Simulation summary

Q: What does HSE give for LiCdHgGaTe4 (I-4)?
A: The conventional cell volume is 522.6 Å³, the number of atoms in the cell is 16 and the volume per atom is 32.66 Å³.

Q: What does AM05 give for Ru2CaBaO6 (Imm2)?
A: The unit-cell volume is 242.3 Å³, the number of formula units Z is 2 and the volume per atom is 12.12 Å³.

Q: What does r²SCAN give for Cu3LaBa2O6 (P4/mmm)?
A: The volume of the unit cell (Z = 1) is 182.8 Å³.

Task: estimate the r²SCAN result for ordered Sc0.5In0.5N (P4/mmm).
Answer: cell volume 48.48 Å³ and number of atoms in the cell 4

Task: estimate the PET-OMAD-S (machine-learned potential) result for WGe2Ru (Fm-3m).
Answer: cell volume V (Z = 4) 229.0 Å³

Q: What does r²SCAN give for NbSrNO2 (P4mm)?
A: The conventional cell volume is 70.02 Å³ and the number of atoms in the cell is 5.

Task: estimate the r²SCAN result for Ba3RuO5 (P4/ncc).
Answer: unit cell volume 653.8 Å³, number of formula units Z 4 and volume per atom 18.16 Å³

Q: What does SevenNet-0 (machine-learned potential) give for CrMo6V (Cmmm)?
A: The unit cell volume is 243.0 Å³ and the number of atoms in the cell is 16.

Task: estimate the GGA-PBE result for Ni7Al2Ga2 (P-6m2).
Answer: unit-cell volume 137.1 Å³ and number of formula units Z 1

Task: estimate the r2SCAN+rVV10 result for VKCl3 (P63/mmc).
Answer: cell volume (10 atoms) 239.6 Å³ and volume per atom 23.96 Å³

Q: What does GGA-PBE give for Bi2SbTe2S (P-3m1)?
A: The cell volume is 180.8 Å³ and the number of formula units Z is 1.

Task: estimate the MACE-MPA-0 (machine-learned potential) result for Mg3Sn3S5Te (P3m1).
Answer: unit cell volume 359.9 Å³ and number of formula units Z 1

Q: What does revPBE give for wurtzite InN (P63mc)?
A: The unit-cell volume is 67.17 Å³ and the number of formula units Z is 2.

Q: What does GGA-PBEsol give for GaAgSe2 (Ama2)?
A: The unit cell volume (32 atoms) is 791.5 Å³ and the volume per atom is 24.73 Å³.

Q: What does LDA give for Al2In4B2Sb7As (Amm2)?
A: The volume of the conventional unit cell is 854.1 Å³ and the number of formula units Z is 2.

Task: estimate the r²SCAN result for InMoN2 (Pmm2).
Answer: unit cell volume (Z = 1) 57.22 Å³

Q: What does r2SCAN+rVV10 give for Rb2TiAs2 (Ibam)?
A: The unit cell volume (Z = 4) is 669.8 Å³.

Task: estimate the SevenNet-0 (machine-learned potential) result for ZnMg3S3Te (Pmm2).
Answer: volume of the unit cell 197.2 Å³ and number of atoms in the cell 8

Task: estimate the optB88-vdW result for W3NbSe3STe4 (Pm).
Answer: cell volume (12 atoms) 291.1 Å³

Task: estimate the r2SCAN+U result for RbNpP2O8 (C2/m).
Answer: unit-cell volume (24 atoms) 408.7 Å³

Task: estimate the PBE+D3(BJ) result for TiZrS3Se (P3m1).
Answer: conventional cell volume 123.9 Å³, number of atoms in the cell 6 and volume per atom 20.64 Å³

Task: estimate the LDA result for PdRb2F5 (P4/mmm).
Answer: unit cell volume 139.1 Å³ and number of atoms in the cell 8

Q: What does PBEsol+D3(BJ) give for BiTlLiK (R3m) (remark: doubtful: it relaxed to a cell whose proportions differ from the given one's by over 8%)?
A: The unit cell volume (hexagonal axes) is 358.1 Å³ and the number of formula units Z is 3.

Task: estimate the MACE-MPA-0 (machine-learned potential) result for NaAgBrI (R3m).
Answer: unit cell volume (hexagonal axes) 353.7 Å³, number of atoms in the cell 12 and volume per atom 29.48 Å³